When the rubidium sodium bismuth antimonide Rb4Na2BiSb [P-6m2] is calculated with HSE06, the theoretical least direct gap is 0.58 eV, the theoretical band gap with spin-orbit coupling is 0.10 eV and the theoretical least direct gap with spin-orbit coupling is 0.10 eV.
When lanthanum selenite (La2(SeO3)3) [P-1] is calculated with HSE06, the theoretical least direct gap is 5.50 eV and the theoretical band gap with spin-orbit coupling is 5.47 eV.
We ran HSE06 on PbZnP2O7 [P21/c] and found that its theoretical least direct gap is 5.86 eV, its theoretical band gap with spin-orbit coupling is 5.33 eV and its theoretical least direct gap with spin-orbit coupling is 5.35 eV.
We ran r2SCAN+rVV10 on the silver mercury indium telluride Ag3Hg2In3Te8 [P-4] and found that its theoretical least direct gap is 0.25 eV.